Simulation summary

Rb2Ca2US6 in C2/m by r2SCAN+rVV10 → conduction-band density-of-states effective mass 32 m0, effective density of states in the conduction band at room temperature 4.6e+21 per cm³, gap to the next-higher conduction band 0.30 eV, effective mass of holes 2.5 m0, hole density-of-states effective mass 3.3 m0, NV (300 K) 1.5e+20 per cm³
Li4TlF7 in F-43m by DFT-r2SCAN → conduction-band density-of-states effective mass 0.86 m0, effective density of states in the conduction band at room temperature 2e+19 per cm³, effective mass of holes 6.8 m0, hole density-of-states effective mass 20 m0, NV (300 K) 2.3e+21 per cm³, valence-band separation Ev1 − Ev2 0.00 eV